Computed values

| formula | space group | method | result |
|---|---|---|---|
| CaPdAuSi2 | F222 | GGA-PBE | unit cell volume (20 atoms) 368.6 Å³ |
| Ti3Mn2Hg | P4/mmm | r²SCAN | unit cell volume (6 atoms) 96.36 Å³ |
| RuOsGe3 | P-4c2 | r2SCAN+rVV10 | unit cell volume (Z = 4) 304.8 Å³; volume per atom 15.24 Å³ |
| Cu6AgAuZn4 | I4/mmm | r²SCAN | unit cell volume (Z = 2) 314.1 Å³ |
| In4Al2P5As | P3m1 | GFN1-xTB (tight binding) | unit cell volume (Z = 1) 295.9 Å³; volume per atom 24.65 Å³ |
| RbSc(SeO3)2 | P63mc | LDA | unit cell volume (20 atoms) 306.2 Å³; volume per atom 15.31 Å³ |
| AlB3N2P2 | P-6m2 | rev-vdW-DF2 | unit cell volume 108.3 Å³; number of formula units Z 1; volume per atom 13.54 Å³ |
| Cs2RbNa3As2 | R-3m | HSE06 | unit cell volume (hexagonal axes) 970.0 Å³; number of formula units Z 3 |
| Ca4Ni5As5 | Cmcm | GGA-PBE | unit cell volume 1026 Å³; number of formula units Z 4 |
| EuNbO4 | P2/c | r²SCAN | unit cell volume 152.2 Å³; number of atoms in the cell 12 |
| Ag4ZnP12 | P21 | r²SCAN | unit cell volume 647.0 Å³; number of atoms in the cell 34 |
| ordered In1.5Ga0.5O3 | R3 | PET-MAD-S 1.6+D3(BJ) (machine-learned potential) | unit cell volume (hexagonal axes) 353.4 Å³; number of atoms in the cell 30 |
| CdInGaSe2Te2 | C2 | HSE06 | unit cell volume 441.7 Å³; number of atoms in the cell 14 |
| Tl12SiO4(TeO3)4 | I-43m | r²SCAN | unit cell volume 1370 Å³; number of formula units Z 2; volume per atom 20.75 Å³ |
| Ba2TiCuN | P4/mmm | GGA-PBEsol | unit cell volume (5 atoms) 125.9 Å³; volume per atom 25.17 Å³ |
| LaYCuS4 | I4mm | PET-MAD-S 1.6 (machine-learned potential) | unit cell volume (14 atoms) 284.3 Å³ |
| Au2CdSiSe4 | Pmn21 | MACE-MPA-0+D3(BJ) (machine-learned potential) | unit cell volume (Z = 2) 392.2 Å³; volume per atom 24.51 Å³ |
| Cd6ZnTe7 | R3m | GGA-PBEsol | unit cell volume (hexagonal axes, 42 atoms) 1397 Å³ |
| Sr2ZnO2Cl2 | I4/mmm | HSE06 | unit cell volume 254.9 Å³; number of formula units Z 2 |
| Cu2HgSiS4 | Pmn21 | HISS | unit cell volume (16 atoms) 309.3 Å³ |
| Ir2B3 | C2/m | PET-OMAD-S (machine-learned potential) | unit cell volume (Z = 4) 197.0 Å³; volume per atom 9.851 Å³ |
| HfZrMoTe6 | P3m1 | rVV10 | unit cell volume (9 atoms) 264.0 Å³ |
| AuCuAl4 | Cccm | MACE-MPA-0 (machine-learned potential) | unit cell volume (24 atoms) 391.3 Å³ |
| Y4MgZn | P4/mmm | GGA-PBEsol | unit cell volume 159.8 Å³; number of formula units Z 1; volume per atom 26.64 Å³ |